ytterbium oxide selenide [P-3m1]; r2SCAN; unit cell volume 83.15 Å³; number of formula units Z 1
LaPdGa2 [Cmcm]; PBEsol; unit cell volume (16 atoms) 331.6 Å³; volume per atom 20.73 Å³
cubic Mn3Ga [Fm-3m]; r2SCAN (remark: not the ground state; doubtful); unit cell volume (Z = 4) 232.2 Å³
K2InGaTe4 [I-42m]; r2SCAN+rVV10; unit cell volume 524.2 Å³; number of formula units Z 2; volume per atom 32.76 Å³
Nb2IrGa [Pmmm]; r2SCAN; unit cell volume 63.84 Å³; number of formula units Z 1; volume per atom 15.96 Å³
Cs4KAgAs2 [P63/mmc]; r2SCAN+rVV10; unit cell volume 661.0 Å³; number of atoms in the cell 16
Pt3Al4 [C2/m]; PBEsol; unit cell volume (Z = 2) 204.3 Å³
titanium orthosilicate [P21/c]; vdW-DF-cx; unit cell volume 110.0 Å³; number of formula units Z 2
beryllium telluride [F-43m]; r2SCAN; unit cell volume 181.2 Å³; number of atoms in the cell 8; volume per atom 22.65 Å³
Sr4CuAg3Zn2 [Cm]; HSE06; unit cell volume (20 atoms) 554.3 Å³; volume per atom 27.72 Å³
Zr3SSe5 [Cm]; r2SCAN+rVV10; unit cell volume 454.8 Å³; number of atoms in the cell 18
NiCu2Sn4 [R-3m]; r2SCAN+rVV10; unit cell volume (hexagonal axes, 21 atoms) 402.2 Å³
Eu2Bi3 [Immm]; r2SCAN; unit cell volume (Z = 2) 337.0 Å³; volume per atom 33.70 Å³
Sr2PtHfO6 [Fm-3m]; r2SCAN; unit cell volume (40 atoms) 522.4 Å³
Sc2TaOs3 [Cmmm]; r2SCAN; unit cell volume 194.9 Å³; number of atoms in the cell 12
VNi2Ga [Fm-3m]; LDA; unit cell volume 182.5 Å³; number of atoms in the cell 16
Zr4Ir4FeCoNi2Al4 [I-42m]; PBEsol; unit cell volume 473.4 Å³; number of atoms in the cell 32; volume per atom 14.79 Å³
NaPuBe2H8 [P-3]; r2SCAN; unit cell volume (12 atoms) 126.2 Å³; volume per atom 10.52 Å³
Mg2Ge2PSb3 [C2]; PBEsol; unit cell volume (16 atoms) 455.0 Å³; volume per atom 28.44 Å³
Ba2Sb2O5 [P21/c]; r2SCAN; unit cell volume (Z = 2) 324.6 Å³
Mg2B [R-3m]; BLYP; unit cell volume (hexagonal axes, Z = 6) 290.9 Å³
Hf4GeN2 [Cmcm]; r2SCAN; unit cell volume 416.9 Å³; number of formula units Z 4; volume per atom 14.89 Å³
silver monoxide [C2]; r2SCAN; unit cell volume 266.2 Å³; number of formula units Z 10
cobalt monosilicide [Fm-3m]; PBE; unit cell volume 101.4 Å³; number of atoms in the cell 8; volume per atom 12.68 Å³